Simulation summary

## barium tantalum oxide Ba₅Ta₄O₁₅ (P3̄m1, #164), Ir incorporated on the Ta sublattice (IrTa) (3-fold site), 1 of 4 replaced
HSE06 results
calculated gap between filled and empty levels: 1.198 eV
net spin moment of the cell: 2 μB

## ordered InAs₀.₇₅Sb₀.₂₅ (I4̄2m, #121), neutral As-on-Sb antisite defect (AsSb), calculated in a cell of 32 atoms
HSE06 results
calculated gap between filled and empty levels: 0.178 eV

## Cd₇HgS₆Te₂ (P3m1, #156), neutral native Cd interstitial (Cdᵢ), calculated in a cell of 48 atoms
PBEsol results
calculated gap between filled and empty levels: 0.000 eV

## Mg₂SiO₄ (magnesium orthosilicate) (Cmc2₁, #36), As incorporated on the Si sublattice (AsSi), 1 of 6 replaced
r²SCAN results
calculated gap between filled and empty levels: 0.615 eV

## niobium aluminum carbide Nb₃Al₂C (P4₁32, #213), In incorporated on the Nb sublattice (InNb), 1 of 12 replaced
HSE06 results
calculated gap between filled and empty levels: 0.000 eV

## stannite Cu2ZnGeSe4 (I-42m), Ir substituting for Cu, 1 in 8
MS1 results
remark: doubtful: the moment doesn't fit the electron count, so bands are partly filled on this k-mesh
calculated gap between filled and empty levels: 0.000 eV

## CuNO3 (R-3c), Cd substituting for Cu, 1 in 8
PBEsol results
calculated gap between filled and empty levels: 0.000 eV

## ScInTe3 (Cc), As substituting for Te (next to 1 In and 2 Sc), 1 in 18
rev-vdW-DF2 results
calculated gap between filled and empty levels: 0.000 eV

## ordered In₀.₅Ga₀.₅P (R3̄m, #166), neutral In vacancy (VIn), calculated in a cell of 32 atoms
HSE06 results
calculated gap between filled and empty levels: 0.000 eV

## InSeO₃F (P2₁/m, #11), H incorporated on the O sublattice (HO) (2-fold site), 1 of 12 replaced
r²SCAN results
calculated gap between filled and empty levels: 1.015 eV